Within r2SCAN, monoclinic Mn₂Fe₃ in C2/c is found to have a minimum anti-site pair energy of -0.09 eV.
Within r2SCAN, orthorhombic YFeAl₂ in Cmcm (elements: metals) is found to have a minimum anti-site pair energy of 0.49 eV.
Heusler Co₂HfSn (elements: metals) was studied in r2SCAN, where its minimum anti-site pair energy equals 2.53 eV.
Mo2AlC MAX phase in P63/mmc was studied in r2SCAN, where its minimum anti-site pair energy equals 1.88 eV.
CsCl-type DyMg was studied in r2SCAN, where its minimum anti-site pair energy equals 0.86 eV.
monoclinic Sc₆SbSe₃ in P2₁/m was studied in r2SCAN, where its minimum anti-site pair energy equals 3.06 eV.
Within r2SCAN+U, Mn2ScTaO6 in R3 is found to have a minimum anti-site pair energy of 0.27 eV.
Within r2SCAN, trigonal Mn₂Ga₂Si in P-3m1 is found to have a minimum anti-site pair energy of 0.17 eV.